hexagonal Y3PdAl5 in P-62m; DFT (PBEsol); unit cell volume 181.4 Å³; number of formula units Z 1
cubic LaAlF6 in Fm-3m; DFT (r2SCAN); unit cell volume (Z = 4) 567.7 Å³
tetragonal Nb2MoAu in P4/mmm; DFT (r2SCAN); cell volume V (4 atoms) 68.95 Å³; volume per atom 17.24 Å³
CdCl2-type NiCl2 in R-3m; r2SCAN+D3; unit cell volume (hexagonal axes) 177.5 Å³; number of atoms in the cell 9